According to HSE06, interstitial hydrogen in AuAlTe₂ (Ibam, orthorhombic) has a (+/0) defect level above the top of the valence band of 0.96 eV, a (+/0) defect level below the bottom of the conduction band of 0.44 eV, a (0/-) defect level above the top of the valence band of 1.35 eV and a (0/-) defect level below the bottom of the conduction band of 0.06 eV.
At the DD-RSH-CAM level, O vacancy in Sr2ZnSi2O7 (P-421m) (site 4e at 0.36 0.86 0.74) (remark: further charges may be stable) shows a (2+/0) defect level above the top of the valence band of 4.68 eV and a (2+/0) defect level below the bottom of the conduction band of 3.49 eV.
According to DD-RSH-CAM, substitutional ruthenium on the carbon site in Si₂(CN₂)N₂ (Aea2, orthorhombic) has a (2+/+) defect level above the top of the valence band of 0.40 eV and a (2+/+) defect level below the bottom of the conduction band of 7.06 eV.
At the HSE06 level, an oxygen vacancy in columbite-type MgV₂O₆ (8d site (0.08, 0.12, 0.6)) (remark: further charges may be stable) shows a (2+/+) defect level above the top of the valence band of 2.13 eV and a (2+/+) defect level below the bottom of the conduction band of 1.43 eV.
According to HSE06, a magnesium-on-copper antisite defect in Cu₂MgO₄ (I4₁/a, tetragonal) (remark: further charges may be stable) has a (+/-) defect level above the top of the valence band of 1.13 eV and a (+/-) defect level below the bottom of the conduction band of 0.99 eV.
At the r2SCAN level, substitutional nitrogen on the oxygen site next to substitutional hafnium on the aluminum site in sapphire (Al₂O₃) (remark: Hf_Al–N_O(+4) may not be converged) shows a (4+/2+) defect level above the top of the valence band of -0.46 eV.
According to HSE06, a bismuth vacancy in high-temperature monoclinic BiPO₄ (remark: further charges may be stable) has a (+/-) defect level above the top of the valence band of 1.01 eV, a (+/-) defect level below the bottom of the conduction band of 4.28 eV, a (-/3-) defect level above the top of the valence band of 1.58 eV and a (-/3-) defect level below the bottom of the conduction band of 3.71 eV.
At the r2SCAN+rVV10 with HSE06 band edges level, a tin-on-magnesium antisite defect in chalcopyrite MgSnAs₂ (I4̄2d, tetragonal) shows a (2+/+) defect level above the top of the valence band of 1.04 eV, a (2+/+) defect level below the bottom of the conduction band of 0.26 eV, a (+/0) defect level above the top of the valence band of 1.25 eV and a (+/0) defect level below the bottom of the conduction band of 0.04 eV.